compound  space group  functional  result
TiNa$_2$N$_2$  #164  DFT (LDA)  cell volume V (Z = 1) 70.51 Å³; volume per atom 14.10 Å³
Al$_2$RhNi  #225  AM05  cell volume V 202.0 Å³; number of formula units Z 4
HgCsIBr$_2$  #123  DFT-r2SCAN  cell volume V 190.2 Å³; number of formula units Z 1; volume per atom 38.05 Å³
VSTe  I212121  DFT-r2SCAN  cell volume V 352.0 Å³; number of formula units Z 4
Zr2CuHg  Fm-3m  DFT-r2SCAN  cell volume V 314.4 Å³; number of atoms in the cell 16
SrZrN2  Imma  DFT-PBEsol  cell volume V 455.3 Å³; number of atoms in the cell 32
HgZn$_3$Cd$_2$Mg$_2$Te$_8$  #8  DFT-r2SCAN  cell volume V 1033 Å³; number of formula units Z 2; volume per atom 32.28 Å³
Pb$_6$Te$_3$SeS$_2$  #47  DFT (LDA)  cell volume V 344.4 Å³; number of atoms in the cell 12